Computed values

orthorhombic Cu2MgO3 (Pmmn, #59) | r2SCAN | Néel temperature: 184 K | TMF: 407 K | paramagnetic Curie temperature θp: -214 K | spin wave (SW) bandwidth WSW: 344 meV | maximum spin-wave velocity: 150 km s⁻¹; vs observed: Néel temperature 95 K
wurtzite ZnO (P63mc), vacancy of O next to interstitial H | HSE06 (remark: shallow levels aren't counted) | highest charge state in which the defect is stable: 3 e
monoclinic Ti4GeSb7 (Pm, #6), 121Sb Mössbauer spectrum | r2SCAN | mean IS (vs. InSb): -0.24 mm/s
Zr3IrNi2Zn3 (P-62m), (10-10) surface, 6.1 Å film | vdW-DF2 | work function: 4.04 eV
monoclinic Zn3Te2Se (Cc, #9), tellurium-site nitrogen (N_Te), 4a position (0.39, 0.25, 0.64), optimal growth conditions for forming this defect | r2SCAN+rVV10 with HSE06 band edges | defect formation energy at the valence band maximum (q = 0): 2.66 eV | defect formation energy at the valence band maximum (q = -1): 2.72 eV
cubic KCl (110)/tetragonal CdZnTe2 (100) [zincblende (110)] junction, fit 4 | r2SCAN+rVV10 with HSE06 band edges | valence band offset Ev(KCl) − Ev(CdZnTe2): -3.65 eV | conduction band offset Ec(KCl) − Ec(CdZnTe2): 1.42 eV
Zr2AuC (P63/mmc) | r2SCAN | resistivity ρ at 300 K: 59.7 μΩ·cm
KY(NH2)4 (C2/c) | r2SCAN with spin–orbit coupling | spin splitting of the valence band: 0.00 meV | valence-band spin-splitting coefficient α: 0.00 eV Å | spin splitting ΔCB: 0.00 meV | k-linear conduction-band spin-splitting coefficient: 0.00 eV Å
tetragonal Sc4Mg3Ag (P4/mmm, #123) | r2SCAN | compression modulus: 58 GPa
rhombohedral La2Zn15Ga2 (R-3m, #166) | r2SCAN | ε′(633 nm): -3.9 | imaginary dielectric function ε2(633 nm): 44
tetragonal AgCuHgSnTe4 (I-4, #82), electrons | r2SCAN with spin–orbit coupling (remark: The undoped crystal's own electrons and holes change the coefficient by 10 μV/K or more up to 10¹⁹ per cm³ at 300 K, up to 10²⁰ at 600 K and up to 10²⁰ at 900 K, and the second set's often at heavier doping and lower temperature too. Those values hang on the overlap, and on giving electrons and holes the same relaxation time. r2SCAN can close a real gap. HSE06 gives these bands a gap of 0.11 eV) | absolute Seebeck coefficient S(T = 900 K) at doping level N = 1e+18 cm⁻³: -33 μV/K | absolute Seebeck coefficient S(T = 900 K) at doping level N = 1e+19 cm⁻³: -38 μV/K | absolute Seebeck coefficient S(T = 900 K) at doping level N = 1e+20 cm⁻³: -74 μV/K | absolute Seebeck coefficient S(T = 900 K) at doping level N = 1e+21 cm⁻³: -46 μV/K
Li2CaAl2Si2 (R-3m) | r2SCAN | volume: 18.0 Å³ per atom